PBEsol+DMFT run on YVGe (yttrium vanadium germanide) (No. 129) finished: electronic heat capacity coefficient γ = 15.696 mJ/(mol K²)
PBEsol+DMFT run on RhB (I41md) finished: electronic heat capacity coefficient γ = 1.608 mJ/(mol K²)
PBEsol+DMFT run on ZrTiW2Si2 (zirconium titanium tungsten silicide) (No. 99) finished: electronic heat capacity coefficient γ = 9.990 mJ/(mol K²)
PBEsol+DMFT run on Ru3Ge (Fm-3m) finished: electronic heat capacity coefficient γ = 28.788 mJ/(mol K²)
PBEsol+DMFT run on Ca2PtRhSi2 (calcium platinum rhodium silicide) (No. 115), SL with (m, n) = (1, 1) finished: electronic heat capacity coefficient γ = 6.186 mJ/(mol K²)
PBEsol+DMFT run on Fe-Co compound FeCo (No. 38) (remark: doubtful: the result may owe much to the strain of another method's geometry) finished: electronic heat capacity coefficient γ = 14.424 mJ/(mol K²)
PBEsol+DMFT run on HfVO4 (hafnium vanadium oxide) (No. 109) finished: electronic heat capacity coefficient γ = 57.306 mJ/(mol K²)
PBEsol+DMFT run on V-Fe-Co compound V3FeCo4 (No. 139), under an applied pressure of 7.5 GPa finished: electronic heat capacity coefficient γ = 28.568 mJ/(mol K²)
PBEsol+DMFT run on Zr-Pd-Au-Ga compound Zr2PdAuGa2 (No. 164), SL with (m, n) = (2, 2) finished: electronic heat capacity coefficient γ = 7.302 mJ/(mol K²)
PBEsol+DMFT run on Co-Au-Sn-In compound CoAu2SnIn (No. 156) finished: electronic heat capacity coefficient γ = 14.725 mJ/(mol K²)
PBEsol+DMFT run on Ca-Mg-Co compound CaMgCo4 (No. 216), uniaxial strain ∥ [001]: +1.5% finished: electronic heat capacity coefficient γ = 126.24 mJ/(mol K²)
PBEsol+DMFT run on Co-Ag-Ru compound CoAgRu6 (No. 10) finished: electronic heat capacity coefficient γ = 45.680 mJ/(mol K²)
PBEsol+DMFT run on Ta-Co compound TaCo2 (No. 63) finished: electronic heat capacity coefficient γ = 10.452 mJ/(mol K²)
PBEsol+DMFT run on CoPTe (P21/c) finished: electronic heat capacity coefficient γ = 0.501 mJ/(mol K²)
PBEsol+DMFT run on Sc-Zr-Ru compound ScZrRu2 (No. 225) finished: electronic heat capacity coefficient γ = 4.016 mJ/(mol K²)
PBEsol+DMFT run on PdCrO4 (palladium chromium oxide) (No. 65) finished: electronic heat capacity coefficient γ = 6.162 mJ/(mol K²)